DFT results

crystal	symmetry	functional	result
C6H3N3O2S	P21/c	r²SCAN+rVV10	distance to the next valence band 0.00 eV
Hg2GeTe4	I-4, #82	r²SCAN+rVV10	shear modulus 16.2 GPa; Young's modulus 41.8 GPa; Poisson ratio 0.29; density 7.17 g/cm³; hydrostatic bulk modulus 32.7 GPa; universal anisotropy index 1.0